Calculated properties

At the PBEsol level, ordered Hg0.2Zn0.8S0.4Te0.6 (#8) (ε_biax = -1.5% in the (001) plane) shows a harmonic average of the effective mass of holes over crystal directions of 0.154 m_0, a strain energy of 3.215 meV atom⁻¹ and an avg. in-plane stress (+ = tension) of -1.287 GPa.
At the r2SCAN level, Zr on La's site next to interstitial O in hexagonal La2O3 (P-3m1) shows a (2+/1+) charge transition level above the VBM of -0.03 eV and a (1+/1-) charge transition level above the VBM of 1.14 eV.
At the r2SCAN+rVV10 level, C34H22N2S6 (#2) shows a N-site Vzz of -5.63 ×10²¹ V/m², an EFG asymmetry (N) of 0.17, a magnitude of the N quadrupole coupling constant of 2.78 MHz and a highest ν_NQR(N) of 2.20 MHz.
At the r2SCAN+rVV10 level, LuC8 (#191) shows a theoretical band gap of 0.00 eV.
At the SevenNet-l3i5+D3(BJ) (machine-learned potential) level, a neutral O-site vacancy (V(O)) (site 8 of 9) in La2Y3LuO9 (#156) (45-site supercell, all Δμ = 0 relative to the elemental phases) shows a defect formation enthalpy ΔHf of 6.97 eV.
According to r2SCAN+rVV10, KZnPuS3 (#63) has an energy above the convex hull of 33 meV atom⁻¹, an E_coh of 4.20 eV per atom, a crystallographic density Dx of 4.93 g/cc and an energy of formation including the spin-orbit interaction of -1.591 eV per atom.
According to HSE06, C18H20N2O6S2 (#5) has a theoretical band gap of 4.16 eV.
According to r2SCANh, Ga28Al3SbO48 (P1) has a net spin moment of 0.00 μB per atom.
At the r2SCAN + SOC level, Sr4N2S (#63) (remark: The undoped crystal's own electrons and holes change the coefficient by 10 μV/K or more up to 10¹⁹ per cm³ at 900 K, and the second set's often at heavier doping and lower temperature too. Those values, of which some even have their sign reversed, hang on the gap, and on giving electrons and holes the same relaxation time. r2SCAN usually makes a gap too narrow. HSE06 gives these bands a gap of 1.32 eV) shows a 600 K conductivity-to-relaxation-time ratio (undoped) of 0.0012 ×10¹⁸ per Ω m s and a 900 K conductivity-to-relaxation-time ratio (undoped) of 0.037 ×10¹⁸ per Ω m s.
At the r2SCAN level, Y9C (#11) shows a crystallographic density Dx of 4.40 g/cc, a ΔE vs. competing phases of 19 meV atom⁻¹, an E_coh of 4.58 eV per atom and a DOS at EF of 0.74 per eV per atom.
At the r2SCAN level, Ti2Cr3Si (#166) shows a 3d-projected electron count per Ti site in the occupied bands of 2.9, an occupied Ti 3d band centre relative to EF of -1.35 eV, a 3d-projected electron count per Cr site in the occupied bands of 5.3, an occupied Cr 3d band centre relative to EF of -1.75 eV, a 3p-projected electron count per Si site in the occupied bands of 3.0 and an occupied Si 3p band centre relative to EF of -3.80 eV.
At the r2SCAN+rVV10 shifted to the HSE06 gap level, Cs2ReOCl5 (I4mm) shows a long-wavelength refractive index of 1.81, a high-frequency dielectric constant of 3.26, a real refractive index (589 nm) of 1.85, a static electronic birefringence of 0.043, a birefringence Δn at 589 nm of 0.052 and a photon energy hν at the 1 per micron onset of direct absorption of 4.14 eV.
At the r2SCAN+rVV10 shifted to the HSE06 gap level, SrBiBSe4 (#12) shows a RI at 589 nm (vibration direction 42° from a) of 2.76, a n at 589 nm along the indicatrix axis 29° from the crystallographic c axis of 3.21 and a refractive index along the b axis at 589 nm of 3.76.
According to r2SCAN+rVV10, HfZrSeS5 (Pm) (at 300 K) has a lattice thermal conductivity κL of 9.0 W/m-K, a kL (no isotope scattering) of 9.1 W/m-K, a κ_lat (grain size 100 nm) of 5.1 W/m-K, a lattice thermal diffusivity (D_lat) of 5.1 mm²/s, a constant-volume heat capacity of 1.74 MJ/(m³ K) and a heat-capacity-weighted anharmonic linewidth (% of frequency) of 1.3.
At the mBJ level, ZnSc2SnN4 (#82) (remark: doubtful) shows a harmonic average of the effective mass of holes over crystal directions of 2.748 m_0.
At the HSE06 level, CTe2 (carbon ditelluride) (#136) shows a theoretical direct gap Eg,dir of 2.027 eV and a harmonic average of the effective mass of holes over crystal directions of 0.463 m_0.
According to r2SCAN, Cs12Ag5BiAuTa5Te20Se4 (#5) has an incompressibility of 12 GPa.
According to r2SCAN+rVV10, Li3AmBr6 (C2) has a mean Li Bader volume of 3.9 Å^3, a mean Am Bader volume of 20.5 Å^3 and a mean Br Bader volume of 38.2 Å^3.
According to r2SCAN, Ca5Si2N6 (C2/m) (at 300 K) has a frequency at 50% cumulative lattice thermal conductivity for 100 nm grains of 142 cm-1 and a frequency at 90% cumulative lattice thermal conductivity for 100 nm grains of 421 cm-1.
At the r2SCAN level, a neutral Mo-site vacancy (V(Mo)) (site 1 of 2) in WMo2AlN4 (#156) (32-site supercell, all Δμ = 0 relative to the elemental phases) shows a defect formation enthalpy ΔHf of 0.94 eV.
According to vdW-DF2, ordered ZnSe0.2Te0.8 (#119) has a theoretical direct gap Eg,dir of 0.587 eV.
At the DD-r2SCANH level, C18H14O2Se2 (#2) (ε_biax = -1.5% in the (010) plane) (remark: doubtful: the k-mesh, or the interpolation on it, may be too coarse) shows a theoretical band gap of 1.14 eV.
According to HSE06, the (10-17) facet of SnSe2 (tin(IV) selenide) (#166) (Se termination above Sn, from the bulk band edges) has a valence band maximum below the vacuum level of 6.43 eV.
According to r2SCAN, CrCoSi (#62) has a theoretical direct band gap of 0.43 eV.
At the optB88-vdW level, the Hf3IrAl3Si2 (10-10) surface (#189) (slab thickness = 11.3 Å) shows a N(E) within ~0.2 eV of EF of 0.550 states/eV per atom.
According to r2SCAN, CaCuMgF6 (P-31c) has an electron effective mass for density of states calculations of 19 m_0, an effective density of states in the conduction band at 300 K of 2.1e+21 cm^-3, a ΔE to next CB (same spin) of 0.00 eV, an energy of the opposite-spin conduction band minimum above the CBM of 3.54 eV, a hole DOS mass mdh of 15 m_0 and a Nv at 300 K of 1.5e+21 cm^-3.
According to r2SCAN, CoPd3Ge2 (#189) has a net spin moment of 0.00 μB per atom.
According to WC, KLiSe (#187) has a ΔHf of -1.23 eV per atom.
According to MS-B86bl, the Ag2Te3 (001) surface (#71) (slab thickness = 9.9 Å) (remark: doubtful: it includes the strain energy of another functional's geometry) has a surface energy of 0.08 J/m².
According to r2SCAN+rVV10, PmPuBr5 (P21/m) has a net moment of the non-4f electrons of 6 μB per formula unit and a magnetization excluding 4f moments of 0.33 T.
At the r2SCAN level, the Fe6Ge5 (20-1) surface (#12) shows a workfunction of 4.34 eV.
At the r2SCAN level, ordered ZnGe0.5Si0.5N2 (#4) shows a 3d-projected electron count per Zn site in the occupied bands of 10, an occupied Zn 3d band center relative to the valence band maximum of -5.01 eV, a 4s-projected electron count per Ge site in the occupied bands of 0.9, an occupied Ge 4s band center relative to the valence band maximum of -10.38 eV, a 4p-projected electron count per Ge site in the occupied bands of 1.2 and an occupied Ge 4p band center relative to the valence band maximum of -4.41 eV.